Computed values

Task: estimate the r2SCAN result for BeF6KY [#11] (at 300 K).
Answer: lattice thermal conductivity in 100 nm grains 1.2 W/(m K) and isochoric heat capacity 2.56 MJ/(m³ K)